Computed values

| Crystal | Space group | Method | Crystal density [g/cc] | E_coh [eV/atom] | Density of states at the Fermi level [per eV per atom] |
|---|---|---|---|---|---|
| cubic ZnPt₂Lu | Fm3̄m | DFT-r2SCAN | 15.35 | 5.23 | 0.45 |